Computed values

1. rhombohedral copper magnesium sulfide Cu6MgS6 (space group R-3m, no. 166): r2SCAN meta-GGA energy above hull 31 meV/atom, cohesive energy 3.76 eV/atom, states at Fermi level 0.38 per eV per atom, unenhanced Sommerfeld coefficient 11.6 mJ/(mol K²), density 4.63 g/cm³
2. VRu intermetallic, (110) thin film, ca. 8 Å thick: PBEsol+DMFT electronic heat capacity coefficient γ 6.460 mJ/(mol K²)
3. rhombohedral potassium sodium aluminum fluoride KNa11Al4F24 (space group R3, no. 146): a learned potential, harmonic, on a structure that the potential relaxed and DFT didn't zero-point energy by a learned potential 53.8 meV per atom, vibrational entropy at 298 K by a learned potential 944 J/(mol K)
4. Hf3Ti2In (space group Cmmm), at 6 GPa: PBEsol+DMFT electronic heat capacity coefficient γ 19.746 mJ/(mol K²)
5. Ni2FeSe4 (space group C2/m): r2SCAN meta-GGA isochoric heat capacity (50 K) 53.2 J/(mol K), isochoric heat capacity (100 K) 118.3 J/(mol K), isochoric heat capacity (200 K) 156.8 J/(mol K), isochoric heat capacity (298 K) 165.9 J/(mol K), isochoric heat capacity (600 K) 172.2 J/(mol K), isochoric heat capacity (1000 K) 173.6 J/(mol K)
6. orthorhombic lithium barium antimonide Li4Ba3Sb4 (space group Immm, no. 71): r²SCAN+rVV10 energy above hull 0.0 meV/atom, cohesive energy 3.29 eV/atom, states at Fermi level 0.06 per eV per atom, unenhanced Sommerfeld coefficient 1.6 mJ/(mol K²), density 4.90 g/cm³, formation energy with spin-orbit coupling -1.073 eV/atom
7. Ca2Pd3ZnAs4 (space group P-4m2): r2SCAN meta-GGA energy above hull 74 meV/atom, cohesive energy 3.68 eV/atom, states at Fermi level 0.38 per eV per atom, unenhanced Sommerfeld coefficient 9.0 mJ/(mol K²), density 6.62 g/cm³
8. triclinic MgIn2(BO3)2 (space group P-1, no. 2): r2SCAN meta-GGA isochoric heat capacity (50 K) 32 J/(mol K), isochoric heat capacity (100 K) 80 J/(mol K), isochoric heat capacity (200 K) 146 J/(mol K), isochoric heat capacity (298 K) 185 J/(mol K), isochoric heat capacity (600 K) 238 J/(mol K), isochoric heat capacity (1000 K) 258 J/(mol K)
9. rhombohedral In6TeO12 (space group R-3, no. 148): r2SCAN meta-GGA vibrational entropy (50 K) 27 J/(mol K), vibrational entropy (100 K) 101 J/(mol K), vibrational entropy (200 K) 255 J/(mol K), vibrational entropy (298 K) 388 J/(mol K), vibrational entropy (600 K) 674 J/(mol K), vibrational entropy (1000 K) 906 J/(mol K)
10. orthorhombic zinc gallium tin antimonide ZnGaSnSb3 (space group Imm2, no. 44): r²SCAN+rVV10 isochoric heat capacity (50 K) 61.2 J/(mol K), isochoric heat capacity (100 K) 108.6 J/(mol K), isochoric heat capacity (200 K) 136.8 J/(mol K), isochoric heat capacity (298 K) 143.4 J/(mol K), isochoric heat capacity (600 K) 148.2 J/(mol K), isochoric heat capacity (1000 K) 149.4 J/(mol K)
11. cubic TaAl12 intermetallic (space group Im-3, no. 204): r2SCAN meta-GGA energy above hull 72 meV/atom, cohesive energy 3.97 eV/atom, states at Fermi level 0.56 per eV per atom, unenhanced Sommerfeld coefficient 17.3 mJ/(mol K²), density 3.79 g/cm³, formation energy with spin-orbit coupling -0.042 eV/atom
12. orthorhombic zirconium manganese silicide Zr3Mn4Si4 (space group Immm, no. 71): r2SCAN meta-GGA energy above hull 33 meV/atom, cohesive energy 5.09 eV/atom, states at Fermi level 0.40 per eV per atom, unenhanced Sommerfeld coefficient 10.3 mJ/(mol K²), density 5.87 g/cm³
13. monoclinic cobalt nickel phosphide Co3NiP4 (space group Pm, no. 6): r2SCAN meta-GGA energy above hull 51 meV/atom, cohesive energy 4.51 eV/atom, states at Fermi level 0.47 per eV per atom, unenhanced Sommerfeld coefficient 8.80 mJ/(mol K²), density 6.50 g/cm³
14. trigonal Co2Ga3 intermetallic (space group P-3m1, no. 164): PBEsol+DMFT electronic heat capacity coefficient γ 16.220 mJ/(mol K²)
15. orthorhombic potassium cobalt uranium telluride KCoUTe3 (space group Cmcm, no. 63): r²SCAN+rVV10 energy above hull 38 meV/atom, cohesive energy 4.10 eV/atom, states at Fermi level 0.38 per eV per atom, unenhanced Sommerfeld coefficient 5.34 mJ/(mol K²), density 6.31 g/cm³, formation energy with spin-orbit coupling -0.855 eV/atom
16. HfSi (space group Cmcm): r2SCAN meta-GGA lowest optical phonon at the zone centre (negative if imaginary) 117.8 cm⁻¹, mean linear thermal expansion coefficient at 300 K 7.335 10⁻⁶/K, mean Grüneisen parameter at 300 K 1.639, heat capacity at constant pressure at 300 K 44.76 J/(mol K), entropy at 298.15 K 54.04 J/(mol K)
17. trigonal indium silver cobalt antimonide In3Ag2Co2Sb3 (space group P3m1, no. 156), under uniaxial strain of -2.4% in the [1-100] direction: PBEsol+DMFT electronic heat capacity coefficient γ 15.09 mJ/(mol K²)
18. orthorhombic La6Cu2Ag intermetallic (space group Immm, no. 71): r2SCAN meta-GGA energy above hull 31 meV/atom, cohesive energy 3.91 eV/atom, states at Fermi level 1.12 per eV per atom, unenhanced Sommerfeld coefficient 23.76 mJ/(mol K²), density 6.61 g/cm³
19. orthorhombic NaMnO2 (sodium manganese dioxide) (space group Pmmn, no. 59): r²SCAN+U vibrational entropy (50 K) 2.4 J/(mol K), vibrational entropy (100 K) 14.8 J/(mol K), vibrational entropy (200 K) 47.2 J/(mol K), vibrational entropy (298 K) 75.6 J/(mol K), vibrational entropy (600 K) 136.8 J/(mol K), vibrational entropy (1000 K) 185.6 J/(mol K)
20. tetragonal Mn3CoNi4Al8 intermetallic (space group I4/mmm, no. 139): PBEsol+DMFT electronic heat capacity coefficient γ 150.78 mJ/(mol K²)
21. La2ZnIn8 (space group P4/mmm): r2SCAN meta-GGA energy above hull 28 meV/atom, cohesive energy 3.01 eV/atom, states at Fermi level 0.42 per eV per atom, unenhanced Sommerfeld coefficient 10.9 mJ/(mol K²), density 7.28 g/cm³
22. PtGa2 intermetallic: r2SCAN meta-GGA volume change on forming from the elements -2.71 %, heat of formation -182.34 kJ/mol, energy above competing phases -12.48 kJ/mol, Young's modulus 66.700 GPa, bulk modulus 135.4 GPa, shear modulus 23.5 GPa
23. monoclinic TaRh intermetallic (space group P21/m, no. 11): PBEsol+DMFT electronic heat capacity coefficient γ 3.044 mJ/(mol K²)
24. cubic PuPt4Au intermetallic (space group F-43m, no. 216): r2SCAN meta-GGA energy above hull 0.0 meV/atom, cohesive energy 5.59 eV/atom, states at Fermi level 0.78 per eV per atom, unenhanced Sommerfeld coefficient 11.04 mJ/(mol K²), density 18.89 g/cm³, formation energy with spin-orbit coupling -0.679 eV/atom